| Formula | Symmetry | Case | Method | Remark | Result |
|---|---|---|---|---|---|
| CsTmS$_2$ | R-3m, #166 | vacancy on the S sublattice (VS), under the most favorable growth conditions for the defect | r2SCAN+rVV10 with HSE06 band edges | further charges may be stable | formation energy with Fermi level at valence band top (charge +2) -3.44 eV; formation energy with Fermi level at valence band top (charge +1) -1.58 eV; formation energy with Fermi level at valence band top (charge 0) 1.30 eV |
| Cu$_3$VTe$_3$S | R3m, #160 | vanadium-site Si (Si$_{V}$), under the most favorable growth conditions for the defect | r2SCAN with HSE06 band edges | - | formation energy with Fermi level at valence band top (charge 0) 1.40 eV; formation energy with Fermi level at valence band top (charge -1) 1.46 eV |
| CdBeS$_2$ | Pna2$_1$, #33 | Be self-interstitial (Be$_{i}$), under the most favorable growth conditions for the defect | r2SCAN with HSE06 band edges | - | formation energy with Fermi level at valence band top (charge +2) -1.17 eV; formation energy with Fermi level at valence band top (charge +1) 1.16 eV; formation energy with Fermi level at valence band top (charge 0) 4.05 eV; formation energy with Fermi level at valence band top (charge -1) 7.31 eV; formation energy with Fermi level at valence band top (charge -2) 10.91 eV |
| BeGeN$_2$ | Pna2$_1$, #33 | Be on the Ge site (BeGe), Δμ from equilibrium with the host's decomposition products | r2SCAN with HSE06 band edges | further charges may be stable | formation energy with Fermi level at valence band top (charge -1) 4.65 eV; formation energy with Fermi level at valence band top (charge -2) 6.22 eV |
| Sr$_2$SnS$_4$ | Ama2, #40 | Sr-site La (LaSr), 4a site at x = 0, y = 0, z = 0, growth conditions giving the lowest defect formation energy | r2SCAN+rVV10 with HSE06 band edges | further charges may be stable | formation energy with Fermi level at valence band top (charge +1) -1.58 eV |
| Ga$_2$GeSe | I-42d, #122 | Ge on the Se site (GeSe), under the most favorable growth conditions for the defect | r2SCAN with HSE06 band edges | further charges may be stable | formation energy with Fermi level at valence band top (charge 0) 1.25 eV; formation energy with Fermi level at valence band top (charge -1) 1.53 eV; formation energy with Fermi level at valence band top (charge -2) 2.08 eV |
| Rb$_2$Zn$_2$AsP | P-6m2, #187 | Zn-site Li (LiZn), Wyckoff 1c, x = 1/3, y = 2/3, z = 0, under growth conditions that most favour this defect | r2SCAN+rVV10 with HSE06 band edges | - | formation energy with Fermi level at valence band top (charge 0) 0.86 eV; formation energy with Fermi level at valence band top (charge -1) 0.91 eV |
| K$_2$HfH$_6$ | P-62m, #189 | vacancy on the Hf sublattice (VHf), Δμ from equilibrium with the host's decomposition products | r2SCAN with HSE06 band edges | - | formation energy with Fermi level at valence band top (charge +4) 0.08 eV; formation energy with Fermi level at valence band top (charge +3) 0.44 eV; formation energy with Fermi level at valence band top (charge +2) 0.17 eV; formation energy with Fermi level at valence band top (charge +1) 2.81 eV; formation energy with Fermi level at valence band top (charge 0) 4.61 eV; formation energy with Fermi level at valence band top (charge -2) 12.28 eV |